Computed values

According to r²SCAN, K3TmOs2O9 (P-3m1) has an energy above hull of 0.0 meV/atom, a states at Fermi level of 0.27 per eV per atom, an unenhanced Sommerfeld coefficient of 9.4 mJ/(mol K²), a density of 7.00 g/cm³, a net moment without 4f moments of 0.00 μB per formula unit and a formation energy with spin-orbit coupling of -1.939 eV/atom.

According to PBEsol+DMFT, orthorhombic SrPdS₂O (#63) has an electronic heat capacity coefficient γ of 8.440 mJ/(mol K²).

At the r²SCAN level, YCo2GeN (Cmcm) shows an energy above hull of 121 meV/atom, a cohesive energy of 5.15 eV/atom, a states at Fermi level of 0.47 per eV per atom, an unenhanced Sommerfeld coefficient of 5.55 mJ/(mol K²) and a density of 7.33 g/cm³.

At the PBEsol+DMFT level, orthorhombic SmYCo (#71) shows an electronic heat capacity coefficient γ of 10.017 mJ/(mol K²).

Measurements on Mo3Si (Pm-3n) find a linear thermal expansion coefficient of 6.6 10⁻⁶/K (cubic, single crystal, 293 to 1073 K), a heat capacity of 93.12 J/(mol K) (295.99 K) and a standard entropy of 106.3 J/(mol K) (single crystal, 298 K). According to PET-OMAD-S (machine-learned potential), A15 Mo₃Si (#223) has a lowest optical phonon at the zone centre (negative if imaginary) of 148.6 cm⁻¹, a mean linear thermal expansion coefficient at 300 K of 5.587 10⁻⁶/K, a mean Grüneisen parameter at 300 K of 1.609, a heat capacity at constant pressure at 300 K of 89.92 J/(mol K) and an entropy at 298.15 K of 97.96 J/(mol K).

At the r²SCAN level, tetragonal ordered Sn₀.₇₅Ge₀.₂₅ (#115) shows a heat capacity at constant pressure at 300 K of 24.1 J/(mol K) and a specific heat at 300 K of 0.225 J/(g K).

At the r²SCAN level, orthorhombic Mg₃Pt₂In (#65) shows an energy above hull of 117 meV/atom, a cohesive energy of 3.76 eV/atom, a states at Fermi level of 0.30 per eV per atom, an unenhanced Sommerfeld coefficient of 4.26 mJ/(mol K²), a density of 9.24 g/cm³ and a formation energy with spin-orbit coupling of -0.587 eV/atom.

According to r²SCAN+rVV10, rhombohedral ordered Hg₀.₅Cd₀.₅F (#166) has an energy above hull of 190 meV/atom, a cohesive energy of 2.67 eV/atom, a states at Fermi level of 0.09 per eV per atom, an unenhanced Sommerfeld coefficient of 0.40 mJ/(mol K²), a density of 6.94 g/cm³ and a formation energy with spin-orbit coupling of -1.686 eV/atom.

According to r²SCAN+rVV10, monoclinic BiHgN (#12) has an energy above hull of 152 meV/atom, a cohesive energy of 2.56 eV/atom, a states at Fermi level of 0.04 per eV per atom, an unenhanced Sommerfeld coefficient of 0.24 mJ/(mol K²), a density of 7.56 g/cm³ and a formation energy with spin-orbit coupling of 0.128 eV/atom.

According to r²SCAN, Ca2RuPt3Ge4 (P-4m2) has an energy above hull of 0.0 meV/atom, a cohesive energy of 5.10 eV/atom, a states at Fermi level of 0.38 per eV per atom, an unenhanced Sommerfeld coefficient of 9.0 mJ/(mol K²), a density of 9.54 g/cm³ and a formation energy with spin-orbit coupling of -0.785 eV/atom.

In the lab, Cr2GeC (P63/mmc) shows a Sommerfeld coefficient of 26.12 mJ/(mol K²) (Cr2AlC type, specific heat) and a density of 6.86 g/cm³ (H-phase, x-ray density). At the r²SCAN level, Cr₂GeC MAX phase shows an energy above hull of 0.0 meV/atom, a cohesive energy of 4.66 eV/atom, a states at Fermi level of 0.71 per eV per atom, an unenhanced Sommerfeld coefficient of 6.68 mJ/(mol K²) and a density of 6.57 g/cm³.

At the r²SCAN+rVV10 level, orthorhombic Cs₂Au₂TiTe₄ (#21) shows a vibrational entropy (50 K) of 108.9 J/(mol K), a vibrational entropy (100 K) of 220.5 J/(mol K), a vibrational entropy (200 K) of 359.1 J/(mol K), a vibrational entropy (298 K) of 444.6 J/(mol K), a vibrational entropy (600 K) of 599.4 J/(mol K) and a vibrational entropy (1000 K) of 713.7 J/(mol K).

According to r²SCAN+rVV10, LaScTe2 (R-3m) has an energy above hull of 50 meV/atom, a cohesive energy of 4.92 eV/atom, a states at Fermi level of 0.67 per eV per atom, an unenhanced Sommerfeld coefficient of 6.36 mJ/(mol K²), a density of 6.25 g/cm³ and a formation energy with spin-orbit coupling of -1.544 eV/atom.

According to r²SCAN, tetragonal PtCuAu₂ (#123) has an energy above hull of 56 meV/atom, a cohesive energy of 4.14 eV/atom, a states at Fermi level of 0.48 per eV per atom, an unenhanced Sommerfeld coefficient of 4.52 mJ/(mol K²), a density of 17.44 g/cm³ and a formation energy with spin-orbit coupling of -0.040 eV/atom.

According to PBEsol+DMFT, HfTiN (P4/nmm) has an electronic heat capacity coefficient γ of 3.876 mJ/(mol K²).

Measurements on Ga2Se3 (α, F-43m) find a standard entropy of 180 J/(mol K) (298 K). At the r²SCAN+rVV10 level, Ga2Se3 (I41md) shows a vibrational entropy (50 K) of 30.0 J/(mol K), a vibrational entropy (100 K) of 73.0 J/(mol K), a vibrational entropy (200 K) of 140.0 J/(mol K), a vibrational entropy (298 K) of 185.5 J/(mol K), a vibrational entropy (600 K) of 269.5 J/(mol K) and a vibrational entropy (1000 K) of 333.0 J/(mol K).